Simulation summary

r²SCAN + spin-orbit coupling predicts that holes in monoclinic Si₂TeSe₃ [Cm, monoclinic] has a maximum power factor divided by relaxation time at 300 K of 11 ×10¹⁰ W/(m K² s), a maximum power factor divided by relaxation time at 600 K of 23 ×10¹⁰ W/(m K² s) and a maximum power factor divided by relaxation time at 900 K of 27 ×10¹⁰ W/(m K² s).